Simulation summary

| Formula | Symmetry | Theory | Electronic heat capacity coefficient [mJ/(mol K²)] |
|---|---|---|---|
| ScNbBi | I4/mmm | PBEsol+DMFT | 5.139 |